Crystal; Symmetry; Theory; Result
2H-barium cobaltite; -; GGA-PBE; "unit cell volume 134.2 Å³; number of atoms in the cell 10; volume per atom 13.42 Å³"
SrMgBiI; R-3m; rVV10; "unit cell volume (hexagonal axes) 899.2 Å³; number of atoms in the cell 24"